DFT results

DFT (r2SCAN) run on orthorhombic La5Al2Sn2 (space group Cmce) finished: free-carrier plasma frequency = 1.69 eV, rms electron group velocity at EF = 2.32 ×10⁵ m/s, λ × ρ0 = 44.1 ×10⁻¹⁶ Ω m², smallest intraband plasma frequency = 1.10 eV, ħω_p (max) = 1.93 eV, resistivity scaling figure of merit ρλ for the best axis = 34.7 ×10⁻¹⁶ Ω m²